Computed values

Task: estimate the r2SCAN result for SrCa$_{2}$Mg$_{2}$ [P2$_{1}$/m].
Answer: elastic constant C$_{46}$ 0.0 GPa

Task: estimate the r2SCAN result for CaCuSn4 [Cmcm].
Answer: elastic constant C$_{44}$ 7.5 GPa, elastic constant C$_{55}$ 14.5 GPa and elastic constant C$_{66}$ 23.7 GPa

Task: estimate the r2SCAN result for Sr$_{2}$Ni$_{4}$GeP$_{3}$ [P$\bar{4}$m2].
Answer: elastic constant C$_{11}$ 187 GPa, elastic constant C$_{12}$ 60.1 GPa, elastic constant C$_{13}$ 80.0 GPa, elastic constant C$_{33}$ 164 GPa, elastic constant C$_{44}$ 80.7 GPa and elastic constant C$_{66}$ 47.4 GPa

Q: What does r2SCAN give for Ca$_{2}$Rh$_{2}$ZnAl [Ibam]?
A: The elastic constant C$_{11}$ is 87.8 GPa, the elastic constant C$_{12}$ is 49.9 GPa, the elastic constant C$_{13}$ is 48.9 GPa, the elastic constant C$_{22}$ is 77.4 GPa, the elastic constant C$_{23}$ is 51.6 GPa and the elastic constant C$_{33}$ is 90.4 GPa.

Q: What does r2SCAN give for Mg$_{2}$ZnInGa [P2$_{1}$/m]?
A: The elastic constant C$_{44}$ is 17.9 GPa, the elastic constant C$_{55}$ is 29.5 GPa, the elastic constant C$_{66}$ is 27.0 GPa, the elastic constant C$_{15}$ is 0.1 GPa, the elastic constant C$_{25}$ is 0.8 GPa and the elastic constant C$_{35}$ is 5.8 GPa.

Task: estimate the r2SCAN result for SrHfZr$_{2}$N$_{4}$ [R3m].
Answer: elastic constant C$_{11}$ 404 GPa, elastic constant C$_{12}$ 108 GPa, elastic constant C$_{13}$ 111 GPa, elastic constant C$_{33}$ 402 GPa, elastic constant C$_{44}$ 140 GPa and elastic constant C$_{14}$ -18.3 GPa

Task: estimate the r2SCAN result for MgZn2O3 [Immm].
Answer: elastic constant C$_{11}$ 321 GPa, elastic constant C$_{12}$ 137 GPa, elastic constant C$_{13}$ 92.2 GPa, elastic constant C$_{22}$ 274 GPa, elastic constant C$_{23}$ 140 GPa and elastic constant C$_{33}$ 319 GPa

Task: estimate the r²SCAN+U result for BaSrNiF$_{6}$ [P$\bar{3}$1c].
Answer: elastic constant C$_{11}$ 89.9 GPa, elastic constant C$_{12}$ 55.4 GPa, elastic constant C$_{13}$ 47.8 GPa, elastic constant C$_{33}$ 52.4 GPa, elastic constant C$_{44}$ 31.3 GPa and elastic constant C$_{15}$ 7.5 GPa

Task: estimate the r2SCAN result for Mn$_{3}$Pd$_{4}$Ga [I4/mmm].
Answer: elastic constant C$_{11}$ 196 GPa, elastic constant C$_{12}$ 109 GPa, elastic constant C$_{13}$ 125 GPa, elastic constant C$_{33}$ 200 GPa, elastic constant C$_{44}$ 88.3 GPa and elastic constant C$_{66}$ 88.0 GPa

Q: What does r2SCAN give for BaSr$_{2}$Y$_{2}$Cu$_{2}$PtO$_{10}$ [Cm]?
A: The elastic constant C$_{44}$ is 41.2 GPa, the elastic constant C$_{55}$ is 59.2 GPa, the elastic constant C$_{66}$ is 38.3 GPa, the elastic constant C$_{15}$ is -29.6 GPa, the elastic constant C$_{25}$ is 4.4 GPa and the elastic constant C$_{35}$ is -3.7 GPa.

Q: What does r2SCAN give for monoclinic CsHSO₄?
A: The elastic constant C$_{44}$ is 13.3 GPa, the elastic constant C$_{55}$ is 8.2 GPa, the elastic constant C$_{66}$ is 4.7 GPa, the elastic constant C$_{15}$ is -0.3 GPa, the elastic constant C$_{25}$ is 0.8 GPa and the elastic constant C$_{35}$ is 1.7 GPa.

Task: estimate the r²SCAN+U result for ZnCoGe$_{2}$O$_{6}$ [P$\bar{1}$].
Answer: elastic constant C$_{24}$ 15.1 GPa, elastic constant C$_{25}$ -6.7 GPa, elastic constant C$_{26}$ -39.8 GPa, elastic constant C$_{34}$ 13.8 GPa, elastic constant C$_{35}$ -38.9 GPa and elastic constant C$_{36}$ -7.4 GPa

Q: What does r²SCAN+rVV10 give for Ge$_{3}$Te$_{4}$ [C2/m]?
A: The elastic constant C$_{44}$ is 14.9 GPa, the elastic constant C$_{55}$ is 18.1 GPa, the elastic constant C$_{66}$ is 23.9 GPa, the elastic constant C$_{15}$ is 2.0 GPa, the elastic constant C$_{25}$ is 1.3 GPa and the elastic constant C$_{35}$ is 1.0 GPa.

Q: What does r²SCAN+rVV10 give for SrCdBi$_{2}$ [I4/mmm]?
A: The elastic constant C$_{11}$ is 87.5 GPa, the elastic constant C$_{12}$ is 29.0 GPa, the elastic constant C$_{13}$ is 20.9 GPa, the elastic constant C$_{33}$ is 43.9 GPa, the elastic constant C$_{44}$ is 21.0 GPa and the elastic constant C$_{66}$ is 32.7 GPa.

Task: estimate the r2SCAN result for BaGaN [Cmcm].
Answer: elastic constant C$_{11}$ 67.4 GPa, elastic constant C$_{12}$ 29.2 GPa, elastic constant C$_{13}$ 34.0 GPa, elastic constant C$_{22}$ 132 GPa, elastic constant C$_{23}$ 47.4 GPa and elastic constant C$_{33}$ 100 GPa

Q: What does r2SCAN give for YAgS$_{2}$ [P2/m]?
A: The elastic constant C$_{46}$ is -2.9 GPa.

Task: estimate the r²SCAN+rVV10 result for La$_{2}$SbTe [P4/mmm].
Answer: elastic constant C$_{11}$ 101 GPa, elastic constant C$_{12}$ 63.9 GPa, elastic constant C$_{13}$ 14.2 GPa, elastic constant C$_{33}$ 153 GPa, elastic constant C$_{44}$ 18.4 GPa and elastic constant C$_{66}$ 68.0 GPa

Task: estimate the r2SCAN result for NiRu3P8 [P2/m].
Answer: elastic constant C$_{11}$ 367 GPa, elastic constant C$_{12}$ 155 GPa, elastic constant C$_{13}$ 93.8 GPa, elastic constant C$_{22}$ 242 GPa, elastic constant C$_{23}$ 72.1 GPa and elastic constant C$_{33}$ 443 GPa

Q: What does r2SCAN give for TaV$_{4}$Sb$_{4}$ [I4/m]?
A: The elastic constant C$_{16}$ is 14.2 GPa.

Task: estimate the r2SCAN result for Sc$_{4}$NiCu [F$\bar{4}$3m].
Answer: elastic constant C$_{11}$ 120 GPa, elastic constant C$_{12}$ 61.0 GPa and elastic constant C$_{44}$ 23.0 GPa

Task: estimate the r²SCAN+rVV10 result for C$_{14}$H$_{14}$CoN$_{8}$O$_{2}$ [P2$_{1}$/c].
Answer: elastic constant C$_{46}$ -7.7 GPa

Q: What does r2SCAN give for La$_{3}$FeAg [C2/m]?
A: The elastic constant C$_{44}$ is 14.8 GPa, the elastic constant C$_{55}$ is 13.3 GPa, the elastic constant C$_{66}$ is 16.2 GPa, the elastic constant C$_{15}$ is 2.5 GPa, the elastic constant C$_{25}$ is 1.4 GPa and the elastic constant C$_{35}$ is 2.7 GPa.

Q: What does r²SCAN+U give for FeCr$_{2}$TiO$_{6}$ [P1]?
A: The elastic constant C$_{45}$ is -2.8 GPa, the elastic constant C$_{46}$ is -19.8 GPa and the elastic constant C$_{56}$ is -4.5 GPa.

Task: estimate the r2SCAN result for Pd$_{2}$As [Cmc2$_{1}$].
Answer: elastic constant C$_{11}$ 121 GPa, elastic constant C$_{12}$ 104 GPa, elastic constant C$_{13}$ 124 GPa, elastic constant C$_{22}$ 182 GPa, elastic constant C$_{23}$ 107 GPa and elastic constant C$_{33}$ 229 GPa

Task: estimate the r2SCAN result for NdPt [Cmcm].
Answer: elastic constant C$_{44}$ 41.5 GPa, elastic constant C$_{55}$ 42.3 GPa and elastic constant C$_{66}$ 25.1 GPa

Q: What does r2SCAN give for Ti$_{2}$NiAs [P2$_{1}$/m]?
A: The elastic constant C$_{46}$ is 10.1 GPa.

Q: What does r²SCAN+U give for CoP$_{2}$O$_{6}$ [C2/c]?
A: The elastic constant C$_{46}$ is -11.4 GPa.

Task: estimate the r2SCAN result for Y$_{2}$Pd$_{2}$Ga$_{3}$ [C2/m].
Answer: elastic constant C$_{11}$ 156 GPa, elastic constant C$_{12}$ 77.3 GPa, elastic constant C$_{13}$ 71.0 GPa, elastic constant C$_{22}$ 178 GPa, elastic constant C$_{23}$ 82.8 GPa and elastic constant C$_{33}$ 147 GPa

Q: What does r²SCAN+U+rVV10 give for K2Fe2Cl7 [C2/m] (remark: elastically unstable)?
A: The elastic constant C$_{44}$ is 4.2 GPa, the elastic constant C$_{55}$ is 9.1 GPa, the elastic constant C$_{66}$ is 1.8 GPa, the elastic constant C$_{15}$ is -3.4 GPa, the elastic constant C$_{25}$ is 1.4 GPa and the elastic constant C$_{35}$ is 0.4 GPa.

Task: estimate the r²SCAN+rVV10 result for LaBi$_{2}$Cu$_{2}$O$_{4}$Te$_{2}$ [I4/mmm].
Answer: elastic constant C$_{11}$ 135 GPa, elastic constant C$_{12}$ 66.1 GPa, elastic constant C$_{13}$ 36.6 GPa, elastic constant C$_{33}$ 79.7 GPa, elastic constant C$_{44}$ 27.8 GPa and elastic constant C$_{66}$ 50.6 GPa

Task: estimate the r²SCAN+U result for CaCoF$_{4}$ [I4/mcm] (remark: elastically unstable).
Answer: elastic constant C$_{11}$ 134 GPa, elastic constant C$_{12}$ 28.3 GPa, elastic constant C$_{13}$ 41.7 GPa, elastic constant C$_{33}$ 179 GPa, elastic constant C$_{44}$ -15.1 GPa and elastic constant C$_{66}$ 35.3 GPa

Q: What does r²SCAN+rVV10 give for C$_{10}$H$_{7}$N$_{3}$O$_{5}$Zn [Cc]?
A: The elastic constant C$_{46}$ is -1.3 GPa.